Crystal	Symmetry	Method	Result
gadolinium silver germanide (GdAgGe)	P-62m	PBE	volume of the conventional unit cell 193.1 Å³; number of formula units Z 3
Cd8Te3Se5	Cm	PBEsol	volume of the conventional unit cell 988.7 Å³; number of formula units Z 2
beta-HfB2O5	-	r²SCAN, at 300 K with vibrations	volume of the conventional unit cell 274.6 Å³; number of atoms in the cell 32
Ge5SiN8	I-4	LDA	volume of the conventional unit cell 302.3 Å³; number of formula units Z 2
magnesium tin arsenide (MgSnAs2)	R3m	PBE	volume of the conventional unit cell (hexagonal axes) 342.9 Å³; number of atoms in the cell 12
bismuth antimonide (BiSb)	R-3c	r²SCAN+rVV10	volume of the conventional unit cell (hexagonal axes) 5951 Å³; number of formula units Z 84; volume per atom 35.42 Å³
cesium magnesium cadmium arsenide (Cs2MgCdAs2)	P-4m2	HSE06	volume of the conventional unit cell 191.5 Å³; number of formula units Z 1
lanthanum zinc oxide (La3ZnO)	Pm-3m	r²SCAN+rVV10	volume of the conventional unit cell (5 atoms) 125.0 Å³
YGa3N4	Pm-3m	PBE	volume of the conventional unit cell 91.86 Å³; number of formula units Z 1
Rh3TeBr7	P3m1	r²SCAN+rVV10	volume of the conventional unit cell 283.7 Å³; number of atoms in the cell 11; volume per atom 25.79 Å³
niobium gold boride (Nb2AuB3)	Cmcm	r²SCAN	volume of the conventional unit cell (24 atoms) 271.9 Å³; volume per atom 11.33 Å³
ilmenite NaNbO3	-	PBE	volume of the conventional unit cell (hexagonal axes) 398.6 Å³; number of atoms in the cell 30; volume per atom 13.29 Å³